First-principles data

InO$_{6}$PdTa (P4$_{2}$nm) by r2SCAN → highest phonon frequency 806 cm-1, mean phonon frequency 375 cm-1, Debye temperature of the mean phonon frequency 719 K, widest phonon gap 54 cm-1, zero point energy 69.7 meV/atom, isochoric specific heat at 298 K 0.337 J/(g K)
B$_{4}$Cr$_{3}$LaO$_{12}$ (R32) by r²SCAN+U → highest phonon frequency 1429 cm-1, highest longitudinal phonon frequency at gamma 1428 cm-1, mean phonon frequency 546 cm-1, Debye temperature of the mean phonon frequency 1047 K, widest phonon gap 175 cm-1, zero point energy 101.5 meV/atom
Co$_{6}$O$_{11}$Sr (P6$_{3}$/mmc) by r²SCAN+U → highest phonon frequency 787 cm-1, mean phonon frequency 426 cm-1, Debye temperature of the mean phonon frequency 817 K, widest phonon gap 43 cm-1, zero point energy 79.2 meV/atom, isochoric specific heat at 298 K 0.508 J/(g K)
L21 CuRh$_{2}$Sn by r2SCAN → highest phonon frequency 238 cm-1, mean phonon frequency 158 cm-1, Debye temperature of the mean phonon frequency 302 K, widest phonon gap 0 cm-1, zero point energy 29.3 meV/atom, isochoric specific heat at 298 K 0.244 J/(g K)